formula  symmetry  case  method  remark  result
ClHSZr  R3m, #160  +2.4% uniaxial strain along [1-100], other dimensions held  LDA  -  elastic strain energy 5.463 meV atom⁻¹; axial stress under uniaxial loading (tensile positive) 4.490 GPa
Pt₃STe₄Y₈  R3̄m, #166  -  r2SCAN+rVV10  -  E_form -1.5 eV atom⁻¹
CI₅La₃  P1̄, #2  -  r2SCAN+rVV10  -  elastic stiffness constant C45 1.8 GPa; elastic stiffness constant C46 -1.6 GPa; elastic stiffness constant C56 0.8 GPa
CrMoO₆Si  P4₂nm, #102  at 300 K  r2SCAN+U  -  phononic part of the thermal conductivity for heat flow along the crystallographic a axis 31 W/m-K; b-axis lattice thermal conductivity 31 W/m-K; lattice thermal conductivity along the c axis 31 W/m-K
H₄MgNiYb  P2₁3, #198  p-type carriers  r2SCAN+SOC  The undoped crystal's own electrons and holes change the coefficient by 10 μV/K or more up to 10²⁰ per cm³ at 300 K, up to 10²¹ at 600 K and up to 10²¹ at 900 K, and the second set's often at heavier doping and lower temperature too. Those values, of which some even have their sign reversed, hang on the gap, and on giving electrons and holes the same relaxation time. r2SCAN usually makes a gap too narrow. HSE06 gives these bands a gap of 1.86 eV; The holes are so heavy that they may hop rather than move in bands, which the calculation assumes  maximum power factor per unit relaxation time (PF/τ) at 300 K 1.0 ×10¹⁰ W/(m K² s)
Mg₃MoO₆  R3, #146  -  r2SCAN, of the electrons alone, at long wavelengths  -  optical anisotropy Δn 0.023; RI 2.066
Bi₂Pb₂SSe₂Te₂  P3̄m1, #164  -  HSE06 with spin-orbit coupling  -  HSE06 band gap including spin–orbit coupling 0.40 eV; signed inversion gap at the HSE06 level (positive if normal, negative if inverted) -0.40 eV; HSE06 topologically non-trivial gap 0.40 eV
MnAl2Cl8  C2/c  -  r2SCAN+U+rVV10 shifted to the HSE06 gap  -  refractive index n (λ → ∞) 1.69; electronic dielectric constant 2.86; refractive index at 589 nm 1.71; Δn(λ → ∞) 0.020; birefringence at a wavelength of 589 nm 0.022; Abbe's number 48
AuGaV  P4/nmm, #129  (100) slab, AuGaV termination above AuGaV  r2SCAN  -  direction-averaged surface stress (tensile positive) 0.9 N/m
GeP₄SiZn₂  I4̄, #82  neutral Zn antisite on the Ge site, 40-atom cell, from the pure elements  LDA  doubtful: it includes the strain energy of another functional's geometry  defect formation energy 1.2 eV
MgNi2O4  Cm  -  r2SCAN+U  -  formation energy relative to the convex hull 54 meV atom⁻¹; density 4.94 g/cm³
CO2  R-3c  (01-11) surface  r2SCAN+rVV10  -  surface energy 0.1 J/m^2